Formula, Theory, Bulk modulus K [GPa]
α-Fe₆Ga₅, r²SCAN, 135